Task: estimate the r2SCAN+rVV10 result for Ga$_{2}$S$_{3}$ (Cm, no. 8).
Answer: electron m* (∥ b) 0.23 m₀, conduction-band effective mass at 8° from the normal to the (001) plane 0.50 m₀ and electron effective mass at 8° from the a axis 0.65 m₀

Task: estimate the r2SCAN meta-GGA result for LiZn$_{2}$ReN$_{4}$ (Pmn2$_{1}$, no. 31).
Answer: ⟨q$_{Bader}$⟩(Li) 0.89 e, ⟨q$_{Bader}$⟩(Zn) 1.19 e, ⟨q$_{Bader}$⟩(Re) 2.34 e and ⟨q$_{Bader}$⟩(N) -1.40 e

Task: estimate the Stillinger-Weber (force field) result for HgZn$_{3}$Te$_{4}$ (Amm2, no. 38).
Answer: lowest optical-branch frequency at the BZ center (negative for an imaginary mode) 47.15 1/cm

Q: What does r2SCAN with HSE06 band edges give for antisite Ba on the La sublattice in BaLa$_{2}$ZnS$_{5}$ (I4/mcm, no. 140) (in the growth that favours it most) (remark: further charges may be stable)?
A: The defect formation energy ΔH$_{D}$,q (q = 0, E$_{F}$ = E$_{V}$) is 1.13 eV and the defect formation energy ΔH$_{D}$,q (q = -1, E$_{F}$ = E$_{V}$) is 1.40 eV.

Task: estimate the DFT (PBEsol) result for Ag substituting for Pd in Sc2Pd (Fd-3m) (1 in 8).
Answer: substitution energy E$_{sub}$ 1.32 eV

Q: What does r2SCAN+U give for LaCrF$_{6}$ (R$\bar{3}$m, no. 166)?
A: The F 2p electron count per atom (filled states) is 5.6 and the centre of gravity of the occupied F 2p states with respect to the top of the valence band is -3.76 eV.

Q: What does r2SCAN meta-GGA give for a (001)-oriented K$_{2}$Y$_{4}$Cu$_{4}$Se$_{9}$ surface (C2/m, no. 12) (KCu termination above Se, from the bulk band edges)?
A: The CBM depth below vacuum is 3.27 eV.

Q: What does r2SCAN meta-GGA give for ZnBeTe$_{2}$ (Pmn2$_{1}$, no. 31)?
A: The powder SHG coefficient is 21.2 pm/V, the d$_{max}$ for E(2ω) ∥ E(ω) is 30.0 pm/V and the nonlinear optical Miller delta δ$_{M}$ is 0.082 pm/V.